With DFT (r2SCAN), we obtain for tetragonal PdTiZr₂N [P4/mmm] a hull distance of 93 meV per atom, a crystal binding energy relative to isolated atoms of 6.04 eV per atom, an electronic density of states at the Fermi level N(EF) of 0.70 per eV per atom, a bare electronic specific heat coefficient γ of 8.30 mJ/(mol K²) and a D_calc of 7.21 g/cm^3. With r²SCAN+rVV10, harmonic, at constant volume, we obtain for tetragonal CoNdSi [P4/nmm] a CV(298 K) from r2SCAN harmonic phonons of 66.3 J/(mol K). Calculations on MoZn2Al [P4/mmm] with PBEsol+DMFT yield a Sommerfeld coefficient γ of 7.892 mJ/(mol K²). Calculations on hexagonal GaNi₂La [P6₃/mmc] with PBEsol+DMFT yield a Sommerfeld coefficient γ of 9.052 mJ/(mol K²). With r²SCAN+rVV10, we obtain for hexagonal ZnCuRh₂Ca₄ [P-6m2] a hull distance of 74 meV per atom, a crystal binding energy relative to isolated atoms of 3.56 eV per atom, an electronic density of states at the Fermi level N(EF) of 0.66 per eV per atom, a bare electronic specific heat coefficient γ of 12.48 mJ/(mol K²) and a D_calc of 3.76 g/cm^3. Calculations on La2YTa3O12 [C2/c] with a learned potential, harmonic, on a structure that the potential relaxed and DFT didn't yield a first phononic band gap edge ratio from a machine-learned interatomic potential (upper/lower, 1 when there is no gap) of 1, a vibrational zero-point energy calculated with a machine learning force field of 66.6 meV per atom and a S_vib (298 K, MLIP) of 362 J/(mol K). Calculations on monoclinic SnIn₂Ti [P2/m] with PET-OMat, harmonic, on a structure that the potential relaxed and DFT didn't yield a first phononic band gap edge ratio from a machine-learned interatomic potential (upper/lower, 1 when there is no gap) of 1, a vibrational zero-point energy calculated with a machine learning force field of 22.0 meV per atom and a S_vib (298 K, MLIP) of 166.8 J/(mol K). Calculations on the (10-10) surface plane of trigonal In₂Pd₄Ti₃ [P-3m1] (slab thickness = 3.8 Å) with PBEsol+DMFT yield a Sommerfeld coefficient γ of 70.128 mJ/(mol K²). With PET-MAD, harmonic, on a structure that the potential relaxed and DFT didn't, we obtain for orthorhombic TiSi₂N₄ [Pnma] a first phononic band gap edge ratio from a machine-learned interatomic potential (upper/lower, 1 when there is no gap) of 1.12, a vibrational zero-point energy calculated with a machine learning force field of 100.0 meV per atom and a S_vib (298 K, MLIP) of 81.2 J/(mol K). Calculations on Pd2Pt3 [I4/mmm] with DFT (r2SCAN) yield a hull distance of 13 meV per atom, a crystal binding energy relative to isolated atoms of 5.07 eV per atom, an electronic density of states at the Fermi level N(EF) of 1.55 per eV per atom, a bare electronic specific heat coefficient γ of 18.30 mJ/(mol K²), a D_calc of 17.51 g/cm^3 and an E_form (SOC) of -0.029 eV per atom. Calculations on olivine-type Ca₂SiSe₄ with r²SCAN, harmonic yield an upper-to-lower edge frequency ratio of the lowest phonon band gap (r2SCAN, 1 if no gap) of 1.53, a r2SCAN ZPE of 32.9 meV per atom and a vibrational entropy S_vib at 298 K (r2SCAN) of 244.3 J/(mol K). Calculations on rhombohedral KVS₂O₈ [R-3] with r²SCAN+U yield a constant-volume heat capacity at 50 K of 40 J/(mol K), a constant-volume heat capacity at 100 K of 91 J/(mol K), a constant-volume heat capacity at 200 K of 155 J/(mol K), a constant-volume heat capacity at 298 K of 196 J/(mol K), a constant-volume heat capacity at 600 K of 257 J/(mol K) and a constant-volume heat capacity at 1000 K of 282 J/(mol K). With PBEsol+DMFT, we obtain for ZrIr2Ni [P4/mmm] a Sommerfeld coefficient γ of 9.024 mJ/(mol K²). With PBEsol+DMFT, we obtain for hexagonal Ir₃V [P6₃/mmc] a Sommerfeld coefficient γ of 3.860 mJ/(mol K²). Calculations on rhombohedral AuIr₂La₄ [R-3m] with r²SCAN+rVV10 yield a hull distance of 54 meV per atom, a crystal binding energy relative to isolated atoms of 5.84 eV per atom, an electronic density of states at the Fermi level N(EF) of 0.79 per eV per atom, a bare electronic specific heat coefficient γ of 13.02 mJ/(mol K²), a D_calc of 8.91 g/cm^3 and an E_form (SOC) of -0.680 eV per atom. Calculations on beta-BiKP₂Se₆ with r²SCAN+rVV10 yield a constant-volume heat capacity at 50 K of 103 J/(mol K), a constant-volume heat capacity at 100 K of 167 J/(mol K), a constant-volume heat capacity at 200 K of 213 J/(mol K), a constant-volume heat capacity at 298 K of 230 J/(mol K), a constant-volume heat capacity at 600 K of 244 J/(mol K) and a constant-volume heat capacity at 1000 K of 247 J/(mol K). Calculations on cubic Sn₂K₂O₃ with DFT (r2SCAN) yield a constant-volume heat capacity at 50 K of 49.0 J/(mol K), a constant-volume heat capacity at 100 K of 100.8 J/(mol K), a constant-volume heat capacity at 200 K of 139.3 J/(mol K), a constant-volume heat capacity at 298 K of 154.7 J/(mol K), a constant-volume heat capacity at 600 K of 168.7 J/(mol K) and a constant-volume heat capacity at 1000 K of 172.2 J/(mol K). With DFT (r2SCAN), we obtain for tetragonal Ni₉Hf₂Ge [P4/mmm] a hull distance of 19 meV per atom, a crystal binding energy relative to isolated atoms of 5.27 eV per atom, an electronic density of states at the Fermi level N(EF) of 0.15 per eV per atom, a bare electronic specific heat coefficient γ of 4.2 mJ/(mol K²), a D_calc of 10.99 g/cm^3 and an E_form (SOC) of -0.401 eV per atom. With DFT (r2SCAN), we obtain for trigonal AgPt₂ [P-3m1] a hull distance of 33 meV per atom, a crystal binding energy relative to isolated atoms of 4.76 eV per atom, an electronic density of states at the Fermi level N(EF) of 0.94 per eV per atom, a bare electronic specific heat coefficient γ of 6.63 mJ/(mol K²), a D_calc of 17.49 g/cm^3 and an E_form (SOC) of -0.016 eV per atom. Calculations on orthorhombic Cu₃Sr₂O₅ [Cmmm] (biaxially strained by -1% in the (010) plane) with PBEsol+DMFT yield a Sommerfeld coefficient γ of 10.01 mJ/(mol K²). Calculations on SrPd2Si [Cmcm] with DFT (r2SCAN) yield a hull distance of 0.0 meV per atom, a crystal binding energy relative to isolated atoms of 4.45 eV per atom, an electronic density of states at the Fermi level N(EF) of 0.38 per eV per atom, a bare electronic specific heat coefficient γ of 3.60 mJ/(mol K²) and a D_calc of 6.72 g/cm^3. Calculations on trigonal Al₂CrZr₃C₂ [P3m1] with PBEsol+DMFT yield a Sommerfeld coefficient γ of 16.224 mJ/(mol K²). With DFT (r2SCAN), we obtain for rhombohedral In₄Pt₃ [R-3m] a hull distance of 62 meV per atom, a crystal binding energy relative to isolated atoms of 4.36 eV per atom, an electronic density of states at the Fermi level N(EF) of 0.48 per eV per atom, a bare electronic specific heat coefficient γ of 7.84 mJ/(mol K²), a D_calc of 11.75 g/cm^3 and an E_form (SOC) of -0.528 eV per atom. With DFT (r2SCAN), we obtain for ZnGa [Cmcm] a hull distance of 50 meV per atom, a crystal binding energy relative to isolated atoms of 2.11 eV per atom, an electronic density of states at the Fermi level N(EF) of 0.27 per eV per atom, a bare electronic specific heat coefficient γ of 1.26 mJ/(mol K²) and a D_calc of 7.01 g/cm^3. Calculations on WMoSeS3 [P3m1] with r²SCAN+rVV10 yield a constant-volume heat capacity at 50 K of 19.8 J/(mol K), a constant-volume heat capacity at 100 K of 57.6 J/(mol K), a constant-volume heat capacity at 200 K of 109.2 J/(mol K), a constant-volume heat capacity at 298 K of 128.4 J/(mol K), a constant-volume heat capacity at 600 K of 144.0 J/(mol K) and a constant-volume heat capacity at 1000 K of 147.6 J/(mol K). Calculations on the (10-10) surface plane of trigonal Ga₆RhSr₂ [P-3m1] (slab thickness = 10.4 Å) with PBEsol+DMFT yield a Sommerfeld coefficient γ of 9.036 mJ/(mol K²). With PET-OMAD-S (machine-learned potential), we obtain for orthorhombic NiTiSi [Pnma] a lowest optical phonon frequency at Γ (imaginary shown as negative) of 150.1 cm^-1, an orientation-averaged linear thermal expansion coefficient αL(300 K) of 8.748 ×10⁻⁶ K⁻¹, a Gruneisen gamma at 300 K of 1.621, an isobaric heat capacity Cp at T = 300 K of 65.34 J/(mol K) and a third-law entropy at 298.15 K of 66.45 J/(mol K). Calculations on hexagonal CoRu₂Mo [P-6m2] with PBEsol+DMFT yield a Sommerfeld coefficient γ of 25.656 mJ/(mol K²). Calculations on rhombohedral In₄MnCuS₈ [R3m] with DFT (r2SCAN) yield a constant-volume heat capacity at 50 K of 91 J/(mol K), a constant-volume heat capacity at 100 K of 199 J/(mol K), a constant-volume heat capacity at 200 K of 294 J/(mol K), a constant-volume heat capacity at 298 K of 322 J/(mol K), a constant-volume heat capacity at 600 K of 342 J/(mol K) and a constant-volume heat capacity at 1000 K of 347 J/(mol K). Calculations on tetragonal iron digermanide (FeGe2) [P4/mmm] with DFT (r2SCAN) yield a hull distance of 179 meV per atom, a crystal binding energy relative to isolated atoms of 4.00 eV per atom, an electronic density of states at the Fermi level N(EF) of 0.33 per eV per atom, a bare electronic specific heat coefficient γ of 2.37 mJ/(mol K²) and a D_calc of 7.28 g/cm^3. Experimentally, FeGe2 (tetragonal, I4/mcm) has a density of 7.7 g/cm³. Calculations on orthorhombic Y₃SiTe₂ [Immm] with r²SCAN+rVV10 yield a hull distance of 20 meV per atom, a crystal binding energy relative to isolated atoms of 5.25 eV per atom, an electronic density of states at the Fermi level N(EF) of 0.33 per eV per atom, a bare electronic specific heat coefficient γ of 4.68 mJ/(mol K²), a D_calc of 5.48 g/cm^3 and an E_form (SOC) of -1.434 eV per atom. With r²SCAN+rVV10, we obtain for glassy HfLuON (31.7 at.% Hf, 7.9 at.% Lu, 30.2 at.% O and 30.2 at.% N) (remark: a learned potential made the glass) a phonon entropy at 300 K of 2.62 k_B per atom and a ZPVE of 65.3 meV per atom.